formula	space group	case	theory	remark	result
Ga$_2$Fe$_2$O$_5$	P-3m1, trigonal	spin-restricted	r²SCAN-L	-	theoretical energy band gap 0.00 eV
C20H18N4NiO6	P-1	-	r²SCAN+rVV10	-	Ni-site V$_{zz}$ -6.49 ×10²¹ V/m²; (V$_{xx}$ − V$_{yy}$)/V$_{zz}$ at the Ni site 0.21; absolute value of the nuclear quadrupole coupling constant of nickel 25.4 MHz; frequency of the uppermost Ni NQR line 12.8 MHz
ZnAu$_5$Cu$_2$	I4/mmm, tetragonal	-	DFT (r2SCAN)	-	D(E$_F$) with spin-orbit interaction 0.30 per eV per atom
CuRhHf$_2$	P4/mmm, tetragonal	-	DFT (r2SCAN)	-	ε$_2$ at 0.5 eV excluding the intraband (Drude) term 52; ε$_2$ at 0.75 eV excluding the intraband (Drude) term 42; ε$_2$ at 1 eV excluding the intraband (Drude) term 34; ε$_2$ at 1.25 eV excluding the intraband (Drude) term 23; ε$_2$ at 1.5 eV excluding the intraband (Drude) term 20; ε$_2$ at 2 eV excluding the intraband (Drude) term 13
Ti3Rh4Cu	P4/mmm	-	DFT (r2SCAN)	-	Bader volume averaged over Ti sites 9.1 Å^3; Bader volume averaged over Rh sites 18.5 Å^3; Bader volume averaged over Cu sites 11.8 Å^3
1T-tantalum diselenide	-	-	optB86b-vdW	-	enthalpy of formation -0.80 eV atom⁻¹
C10H10AgBF4N4S	P21212	-	r²SCAN with spin–orbit coupling	-	VB spin splitting 14 meV; linear-in-k valence-band spin-splitting parameter 0.10 eV Å; SOC-induced conduction-band spin splitting 0.00 meV
monoclinic HfO2	P21/c	Ba on Hf's site next to Ba on Hf's site	hybrid DFT (HSE06)	a lower state of Ba_Hf–Ba_Hf(+1) may be missing	(+/0) level relative to the valence band maximum 0.68 eV; (+/0) level's depth below the conduction band minimum 5.00 eV
ZnSm$_2$BaO$_5$	Pnma, orthorhombic	-	r²SCAN shifted to the HSE06 gap	-	refractive index along the a axis at 589 nm 2.06; index of refraction for b-polarized light (589 nm) 2.04; real part of the refractive index for E ∥ c at 589 nm 2.03
C$_4$H$_{12}$Ag$_2$N$_4$O$_8$Pt	P2$_1$/c, monoclinic	under 1 GPa pressure	HSE06+D3	-	distance from H to its farthest first-shell neighbor 1.019 Å; (V − V$_0$)/V$_0$ -5.372 %
LiPt2Al	P4/mmm	(101) surface	DFT (r2SCAN)	-	surface energy γ 1.74 J m⁻²
TiPt6Sn	P4/mmm	-	hybrid DFT (HSE06)	-	theoretical energy band gap 0.00 eV
NdCeBr$_5$	P2$_1$/m, monoclinic	-	hybrid DFT (HSE06)	4f levels left out	theoretical minimum direct energy gap 1.17 eV
Mn2GeC	P63/mmc	-	DFT (r2SCAN)	-	volume 11.2 Å^3/atom
CrAuSe$_4$	P2/m, monoclinic	-	r²SCAN shifted to the HSE06 gap	-	static index of refraction (electronic only) 3.54; ε$_∞$ 12.6; refractive index n (λ = 589 nm) 4.71; long-wavelength refractive-index anisotropy 0.497; Δn(589 nm) 1.505; photon energy at which the direct absorption coefficient reaches 1 μm⁻¹ 1.42 eV
W$_2$CrSe$_4$S$_2$	Pc, monoclinic	-	r²SCAN+rVV10	-	Cr-site V$_{zz}$ -4.83 ×10²¹ V/m²; (V$_{xx}$ − V$_{yy}$)/V$_{zz}$ at the Cr site 0.68; absolute value of the nuclear quadrupole coupling constant of chromium 17.5 MHz; frequency of the uppermost Cr NQR line 9.41 MHz